Simulation summary

When KBr (Fm-3m) is measured, the exciton binding energy is 0.7 eV and the refractive index is 1.559 (cubic, at 589 nm, 298 K). When rock-salt potassium bromide (space group Fm3̄m) is calculated with HSE06+BSE, the exciton binding energy (lowest direct state) is 1.038 eV, the energy of the first bright exciton is 4.573 eV and the BSE refractive index at 589 nm is 1.778.

When CsAt2F (space group P4/mmm) is calculated with r²SCAN+rVV10, the average net Bader charge per Cs atom is 0.86 e, the average net Bader charge per At atom is -0.02 e and the average net Bader charge per F atom is -0.82 e.

We ran r²SCAN+rVV10 shifted to the HSE06 gap on ordered Hg₀.₂₅Cd₀.₇₅Te (space group P4̄m2) and found that its refractive index extrapolated to infinite wavelength is 2.86, its electronic dielectric constant is 8.20, its real part of the complex refractive index at 589 nm is 3.22, its double refraction at long wavelengths is 0.012, its birefringence (λ = 589 nm) is 0.051 and its absorption threshold for vertical transitions at α = 1 μm⁻¹ is 1.14 eV.

When Cu₆AuGa (space group P6̄m2) is calculated with r²SCAN, the elastic stiffness constant C11 is 229 GPa, the elastic stiffness constant C12 is 131 GPa, the elastic stiffness constant C13 is 106 GPa, the elastic stiffness constant C33 is 251 GPa and the elastic stiffness constant C44 is 39.3 GPa.

When Cd2OS (space group Pnma) is calculated with HSE06, the computed electronic band gap is 1.14 eV.

We ran r²SCAN on Ba₅Ru₃O₁₂ (space group Pnma) and found that its density-of-states mass of conduction electrons is 13 mₑ, its 300 K effective density of conduction-band states N_C is 1.1e+21 cm⁻³, its gap to the next-higher conduction band in the same spin channel is 0.00 eV, its hole eff. mass is 11 mₑ, its hole DOS mass m_dh is 8.3 mₑ and its effective density of states in the valence band at 300 K is 5.9e+20 cm⁻³.

We ran r²SCAN+rVV10 on AlP3N3HBr4Cl6 (space group P-1) and found that its elastic stiffness constant C45 is 0.2 GPa, its elastic stiffness constant C46 is 0.4 GPa and its elastic stiffness constant C56 is -1.2 GPa.

When RbNaPa₂S₅ (space group I4/mcm) is calculated with HSE06, the computed minimum direct band gap is 0.78 eV.

When ScPd₂Zn (space group I4/mmm) is calculated with r²SCAN, the K_0 is 140 GPa.

We ran r²SCAN+rVV10 on C₈H₈ClCuN₂ (space group P1̄) and found that its B/G is 3.57, its P-wave velocity V_P is 3.27 km/s, its transverse sound velocity is 1.48 km/s, its mean sound speed is 1.67 km/s, its Debye temperature T_D is 226 K and its minimal lattice thermal conductivity (k_min) is 0.72 W/m·K.

We ran HSE06 on Ce₂PuTaN₆ (space group P2₁/c) and found that its computed electronic band gap is 1.59 eV.

When Cr₃Nb₆O₁₁ (space group P3̄m1) is calculated with HSE06, the computed electronic band gap is 0.00 eV.

We ran r²SCAN with HSE06 band edges on O vacancy in BaSr2O3 (space group Immm) (site 2d at 0.5 0 0.5, in the growth that favours it most) (remark: further charges may be stable) and found that its defect formation energy at the valence band maximum (q = +2) is -4.48 eV and its defect formation energy at the valence band maximum (q = +1) is -2.37 eV.

We ran r²SCAN+U on Na3Cu2SbO6 (space group C2/m) and found that its average copper spin moment with its induced spin polarisation included is 1 μ_B.

When Hf3ZrO8 (space group I-42m) is calculated with r²SCAN+rVV10, the K_0 is 206 GPa.

We ran GAM on VHfTaS₆ (space group R3̄) (R-3 order with 100% unlike pairs) (remark: doubtful: it includes the strain energy of another functional's geometry) and found that its total energy with respect to the R3-ordered phase is 0.032 meV per atom.